Calculated properties

BaSrVF6 (P-31c) by r²SCAN+U -> mean Bader atomic volume of barium 26.7 Å³, mean Bader atomic volume of strontium 17.4 Å³, mean Bader atomic volume of vanadium 10.5 Å³, mean Bader atomic volume of fluorine 17.8 Å³
Au4Ba3Sb4 (Immm) by r²SCAN+rVV10 -> mean Bader atomic volume of barium 27.7 Å³, mean Bader atomic volume of gold 28.8 Å³, mean Bader atomic volume of antimony 30.1 Å³
ordered CaIn0.5Ga0.5F4 (P2/m) by r²SCAN -> mean Bader atomic volume of calcium 12.6 Å³, mean Bader atomic volume of indium 26.6 Å³, mean Bader atomic volume of gallium 6.6 Å³, mean Bader atomic volume of fluorine 15.8 Å³
NaGaHfCl6 (P-31c) by r²SCAN+rVV10 -> mean Bader atomic volume of sodium 9.0 Å³, mean Bader atomic volume of gallium 23.7 Å³, mean Bader atomic volume of hafnium 11.5 Å³, mean Bader atomic volume of chlorine 32.8 Å³
CsSbF6 (R-3m) by r²SCAN -> mean Bader atomic volume of cesium 35.8 Å³, mean Bader atomic volume of antimony 8.2 Å³, mean Bader atomic volume of fluorine 17.7 Å³
Tc2Ba3LiO9 (P-3m1) by r²SCAN -> mean Bader atomic volume of lithium 3.2 Å³, mean Bader atomic volume of barium 21.1 Å³, mean Bader atomic volume of technetium 9.2 Å³, mean Bader atomic volume of oxygen 12.6 Å³
GdBa2O4 (I4/mmm) by r²SCAN -> mean Bader atomic volume of barium 25.4 Å³, mean Bader atomic volume of gadolinium 13.2 Å³, mean Bader atomic volume of oxygen 16.4 Å³
GaZn3La (I4mm) by r²SCAN -> mean Bader atomic volume of lanthanum 23.0 Å³, mean Bader atomic volume of zinc 17.9 Å³, mean Bader atomic volume of gallium 20.5 Å³
Li2KBO3 (Pnma) by r²SCAN -> mean Bader atomic volume of potassium 19.5 Å³, mean Bader atomic volume of lithium 3.0 Å³, mean Bader atomic volume of boron 1.7 Å³, mean Bader atomic volume of oxygen 18.0 Å³
Ca2PoI2 (P-3m1) by r²SCAN+rVV10 -> mean Bader atomic volume of calcium 14.9 Å³, mean Bader atomic volume of polonium 52.2 Å³, mean Bader atomic volume of iodine 53.5 Å³
Y7CoSe5 (Cmc21) by r²SCAN -> mean Bader atomic volume of yttrium 18.2 Å³, mean Bader atomic volume of cobalt 38.0 Å³, mean Bader atomic volume of selenium 31.4 Å³
FeCrV4 (C2/m) by r²SCAN -> mean Bader atomic volume of vanadium 11.7 Å³, mean Bader atomic volume of chromium 13.4 Å³, mean Bader atomic volume of iron 14.8 Å³
ordered FeTe0.25Se0.75 (Amm2) by r²SCAN+rVV10 -> mean Bader atomic volume of iron 13.1 Å³, mean Bader atomic volume of tellurium 34.8 Å³, mean Bader atomic volume of selenium 30.0 Å³
Zn3Zr2Ca (P4/mmm) by r²SCAN -> mean Bader atomic volume of calcium 14.8 Å³, mean Bader atomic volume of zirconium 17.3 Å³, mean Bader atomic volume of zinc 23.5 Å³
YNiGe3 (I4mm) by r²SCAN -> mean Bader atomic volume of yttrium 16.0 Å³, mean Bader atomic volume of nickel 14.6 Å³, mean Bader atomic volume of germanium 19.4 Å³
Er4Te4O26S4 (P-1) by r²SCAN -> mean Bader atomic volume of erbium 12.8 Å³, mean Bader atomic volume of tellurium 19.7 Å³, mean Bader atomic volume of sulfur 3.4 Å³, mean Bader atomic volume of oxygen 16.1 Å³
MnCu2Cl6 (P21/c) by r²SCAN+U -> mean Bader atomic volume of copper 11.2 Å³, mean Bader atomic volume of manganese 11.4 Å³, mean Bader atomic volume of chlorine 26.5 Å³
Mo2WSe6 (P-6m2) by r²SCAN+rVV10 -> mean Bader atomic volume of tungsten 14.2 Å³, mean Bader atomic volume of molybdenum 13.8 Å³, mean Bader atomic volume of selenium 25.0 Å³
Zn2La2Ge3 (Cmcm) by r²SCAN -> mean Bader atomic volume of lanthanum 22.9 Å³, mean Bader atomic volume of zinc 16.8 Å³, mean Bader atomic volume of germanium 24.4 Å³
GaCs6As3 (P21/m) by r²SCAN+rVV10 -> mean Bader atomic volume of cesium 36.8 Å³, mean Bader atomic volume of gallium 21.3 Å³, mean Bader atomic volume of arsenic 43.8 Å³
C16H11Cl7CoN3 (P-1) by r²SCAN+rVV10 -> mean Bader atomic volume of cobalt 7.9 Å³, mean Bader atomic volume of carbon 9.8 Å³, mean Bader atomic volume of nitrogen 10.9 Å³, mean Bader atomic volume of hydrogen 5.7 Å³, mean Bader atomic volume of chlorine 29.7 Å³
C16H16F3NO4 (P-1) by r²SCAN+rVV10 -> mean Bader atomic volume of carbon 8.1 Å³, mean Bader atomic volume of hydrogen 6.3 Å³, mean Bader atomic volume of oxygen 15.9 Å³, mean Bader atomic volume of nitrogen 10.8 Å³, mean Bader atomic volume of fluorine 15.0 Å³
TbFe2B2 (I4/mmm) by r²SCAN -> mean Bader atomic volume of terbium 15.2 Å³, mean Bader atomic volume of iron 10.9 Å³, mean Bader atomic volume of boron 11.8 Å³
AlCu2Mg2 (Immm) by r²SCAN -> mean Bader atomic volume of magnesium 6.5 Å³, mean Bader atomic volume of copper 26.3 Å³, mean Bader atomic volume of aluminum 15.5 Å³